Simulation summary

crystal	symmetry	system	theory	remark	result
SrZrO3/LaIn0.25Y0.75O3 on LaIn0.25Y0.75O3(001)	-	-	a dielectric-dependent hybrid + SOC	this method failed a lab check: barrier for electrons	conduction band offset (LaIn0.25Y0.75O3 relative to SrZrO3) 0.796 eV
La2Au3Ge5	Ibam	-	r2SCAN	-	minimum gold–germanium bond distance d_min 2.50 Å; minimum lanthanum–germanium bond distance d_min 3.31 Å
film of P6_3/mmc Cr2AlC(0001) on P-4m2 InGaP2(100) [zincblende (110)]	-	-	r²SCAN+rVV10 with HSE06 band edges	this method failed a lab check: a barrier's change between two metals on one substrate	φ_Bn 0.69 eV; φ_Bp 1.09 eV
ScIrCl6	C2	-	r²SCAN+rVV10 shifted to the HSE06 gap	-	n_∞ 2.02; optical dielectric constant 4.10; index of refraction n for 589 nm light 2.09; zero-frequency electronic birefringence Δn(0) 0.080; Δn(589 nm) 0.098; Abbe coefficient 21
SrWON2	Pca2_1	-	r2SCAN	-	maximum phonon frequency 1046 cm⁻¹; phonon band centre 356 cm⁻¹; Debye characteristic temperature from the first moment of the phonon spectrum 683 K; largest gap in the phonon spectrum 12 cm⁻¹; zero-point energy correction 66.2 meV atom⁻¹; specific heat at constant volume at 298 K 0.303 J/(g K)
calcium niobium oxynitride	Pmc2_1	-	r2SCAN	-	hole–LO-phonon Fröhlich coupling α_h 2.61; E_b (hole polaron) 205 meV; average longitudinal optical (LO) phonon energy 76 meV
LaNi6Ge4	P-6m2	-	r2SCAN	-	V_zz(La) -3.67 ×10²¹ V/m²; La quadrupolar asymmetry parameter η_Q 0.00; magnitude of C_Q(La) 18.3 MHz; highest La NQR frequency 3.91 MHz
Ni5SiTe2	I4/mmm	-	r²SCAN+rVV10	-	V_zz(Si) -1.26 ×10²¹ V/m²; Si quadrupolar asymmetry parameter η_Q 0.00; V_zz(Te) -9.17 ×10²¹ V/m²; Te quadrupolar asymmetry parameter η_Q 0.00
KBaOsO4	I4mm	-	r2SCAN	-	minimum osmium–oxygen bond distance d_min 1.92 Å; minimum barium–oxygen bond distance d_min 2.65 Å; minimum potassium–oxygen bond distance d_min 2.76 Å
Ag9ZnIn2	P4/mmm	-	r2SCAN	-	lightness (L*) 93; CIE a* -2; b* value 8; CIELAB chroma C* 8
Fe2Pt	Immm	-	r2SCAN	-	V_zz(Fe) -0.85 ×10²¹ V/m²; Fe quadrupolar asymmetry parameter η_Q 0.21
Mg2HgTe3	Cc	interstitial magnesium (Mg_i), optimal growth conditions for forming the defect	r²SCAN+rVV10 with HSE06 band edges	further charges may be stable	defect formation energy at mid-gap 1.30 eV
BaPd2S4	P2_1/m	biaxial ε_∥ = +1.6%, (001) plane	r2SCAN	doubtful	directional harmonic mean hole mass ⟨1/m_h*⟩⁻¹ 1.326 mₑ
CdTiBr6	R-3	-	SevenNet-l3i5 (machine-learned potential)	-	volume per atom 30 A^3/atom
C12H28O4P2Se4	P-1	-	r²SCAN+rVV10	-	distance to the convex hull 81 meV atom⁻¹; cohesive energy 4.09 eV/atom; mass density 1.92 g cm⁻³
Rh4SnAs3	Pm	-	r2SCAN	-	unscreened Drude plasma energy 2.81 eV; minimum principal-axis bare plasma energy ħω_p,min 2.22 eV; lowest plasmon energy 20.12 eV; solar absorptivity of the opaque material 49 %; visible light transmission (VLT) through a 10 nm film 22 %; width of the photon-energy range with hyperbolic dispersion 0.00 eV